Simulation summary

Cs₂BiSbTe₄ (C2/m, No. 12) / DFT (PBEsol) / unit cell volume: 622.0 Å³ / number of formula units Z: 2 / volume per atom: 38.87 Å³
PbSnP2 (R3m) / PBE+D3(BJ) / unit cell volume (hexagonal axes, 12 atoms): 366.0 Å³ / volume per atom: 30.50 Å³
KAg2AuO2 (Imm2) / DFT (PBE) / unit cell volume: 249.3 Å³ / number of atoms in the cell: 12
Fe₂CrO₄F₂ (P4₂/mnm, No. 136) / r²SCAN+rVV10 / unit cell volume: 181.1 Å³ / number of formula units Z: 2
CsScCdF6 (P312) / r2SCAN meta-GGA / unit cell volume (Z = 1): 183.9 Å³ / volume per atom: 20.43 Å³
NiAuAg₆In₄ (Cm, No. 8) / DFT (PBEsol) / unit cell volume: 424.0 Å³ / number of atoms in the cell: 24
RuRh₂Ag (P4/mmm, No. 123) / r2SCAN meta-GGA / unit cell volume (4 atoms): 58.07 Å³
La₂MgZn (P4/mmm, No. 123) / PET-MAD-S 1.6 (machine-learned potential) / unit cell volume: 115.5 Å³ / number of formula units Z: 1
Gd3Co2Ge4 (C2/m) / r2SCAN meta-GGA / unit cell volume: 346.1 Å³ / number of formula units Z: 2
NaMg₂AlS₄ (I-42m, No. 121) / r2SCAN meta-GGA / unit cell volume (Z = 2): 362.9 Å³ / volume per atom: 22.68 Å³
L12 AuAg₃ / HSE06 hybrid DFT / unit cell volume: 70.49 Å³ / number of atoms in the cell: 4 / volume per atom: 17.62 Å³
MoPt3 (Pm-3m) / LAK / unit cell volume (Z = 1): 64.21 Å³
LaInAl₂N₄ (I-4, No. 82) / r2SCAN meta-GGA / unit cell volume (16 atoms): 220.4 Å³
Co₃PdNi₂ (P3m1, No. 156) / MACE-MPA-0 (machine-learned potential) / unit cell volume (Z = 1): 70.95 Å³
CSi₅ (P2/c, No. 13) / PET-OMat-S (machine-learned potential) / unit cell volume (Z = 2): 198.4 Å³
Cu₄NH (P-43m, No. 215) / DFT (PBEsol) / unit cell volume: 63.66 Å³ / number of formula units Z: 1